Simulation summary

Within DFT-PBE, hcp Tc in P63/mmc is found to have a unit cell volume (2 atoms) of 28.89 Å³.